Calculated properties

* SnIr$_5$Y$_2$Si$_2$ (P4/mbm): DFT-r2SCAN hull distance 66 meV per atom, atomization energy per atom 6.53 eV/atom, DOS at the Fermi level 0.28 per eV per atom, unrenormalised electronic heat capacity coefficient 6.6 mJ/(mol K²), density 13.02 g/cm^3, formation energy E$_f$ calculated with spin–orbit coupling (SOC) -0.860 eV/atom
* Zr$_{52.5}$Cu$_{17.9}$Ni$_{14.6}$Al$_{10}$Ti$_5$ glass: DFT-r2SCAN (remark: a learned potential made the glass) vibrational entropy at 300 K 4.28 k_B per atom, zero point energy E$_{ZP}$ 29.2 meV per atom
* GaPt$_3$, (101)-cut slab, around 9 angstroms thick, outermost platinum swapped out for nickel: PBEsol+DMFT electronic specific heat coefficient 16.620 mJ/(mol K²)
* KCu2Se2 (I4/mmm): DFT-r2SCAN hull distance 0.0 meV per atom, atomization energy per atom 3.39 eV/atom, DOS at the Fermi level 0.52 per eV per atom, unrenormalised electronic heat capacity coefficient 6.05 mJ/(mol K²), density 5.02 g/cm^3